DFT results

formula; space group; theory; result
Ti2SiO6; P4_2/mnm; r2SCAN meta-GGA; "unit cell volume 170.8 Å³; number of atoms in the cell 18"
Ce2Au2O2TeS; Imma; r2SCAN meta-GGA; cell volume V (32 atoms) 644.6 Å³